crystal  symmetry  system  functional  result
ScTlSeS  #160  -  r2SCAN+rVV10  electron density-of-states effective mass 1.4 m₀; effective density of states in the conduction band at room temperature 4.4e+19 per cm³; energy separation between the two lowest conduction bands 0.81 eV; effective mass of holes 0.34 m₀; hole DOS effective mass 0.43 m₀; VB effective density of states at room temperature 7.1e+18 per cm³
VNb₄Li₃O₁₂  #1  -  r²SCAN  cell volume per atom 11 Å³/atom
Li3AlH6  R-3  (11-20) surface  r²SCAN  valence band maximum below the vacuum level 4.8 eV
Sr2ScPt4Al3  P-4m2  -  r²SCAN  N(EF) 0.49 per eV per atom
CaLi2InS4  I-42m  -  HSE06  cell volume per atom 21 Å³/atom
Y2BC  C2/m  (20-1) surface  r2SCAN+rVV10  surface energy per unit area 0.9 J/m^2
Pt₄Ba  #166  -  r²SCAN  compression modulus 149 GPa
HoB₆O₁₂H₃  #161  -  r2SCAN shifted to the HSE06 gap  long-wavelength index of refraction 1.59; high-frequency dielectric constant ε∞ 2.52; n(589 nm) 1.60; Δn (long-wavelength limit) 0.029; birefringence at a wavelength of 589 nm 0.030; νd 87